DFT results

At the r²SCAN level, KCrZrS4 [Pm] shows a calculated direct band gap of 1.48 eV.
According to HSE, LiYbAs [Pnma] has a calculated direct band gap of 1.05 eV, a calculated energy gap including spin-orbit interaction of 0.76 eV and a calculated direct gap Eg,dir with spin-orbit coupling included of 0.76 eV.
According to HSE, Cs3Sr2US6 [C2/m] has a calculated direct band gap of 2.92 eV.
According to r²SCAN, LiMnScTi3O8 [R3m] has a calculated direct band gap of 0.43 eV.
According to HSE, Ir2Pt3P10 [P21/c] has a calculated direct band gap of 1.47 eV and a calculated energy gap including spin-orbit interaction of 1.20 eV.
At the HSE level, Cs2N2Te [R-3m] shows a calculated direct band gap of 2.47 eV, a calculated energy gap including spin-orbit interaction of 2.10 eV and a calculated direct gap Eg,dir with spin-orbit coupling included of 2.30 eV.
According to HSE, Ba3IrO6 [Fm-3m] has a calculated direct band gap of 1.95 eV.
According to HSE, BiCu3O2(SeO3)2I [Pmmn] has a calculated direct band gap of 2.61 eV and a calculated energy gap including spin-orbit interaction of 2.35 eV.
According to HSE, C12H8FeN4S2 [C2/c] has a calculated direct band gap of 2.45 eV and a calculated energy gap including spin-orbit interaction of 2.45 eV.
At the HSE level, NaYTiO4 [Pbcm] shows a calculated direct band gap of 4.15 eV and a calculated energy gap including spin-orbit interaction of 4.14 eV.
According to HSE, C5H5CuN4 [Pca2_1] has a calculated direct band gap of 3.06 eV and a calculated energy gap including spin-orbit interaction of 3.02 eV.
At the HSE level, PbPdO2 [Imma] shows a calculated direct band gap of 1.58 eV, a calculated energy gap including spin-orbit interaction of 0.94 eV and a calculated direct gap Eg,dir with spin-orbit coupling included of 1.47 eV.